First-principles data

Crystal, Space group, Theory, Quadrupole coupling size (As) [MHz], Highest NQR line (As) [MHz]
LaPd2As2, I4/mmm, r²SCAN, 122, 60.9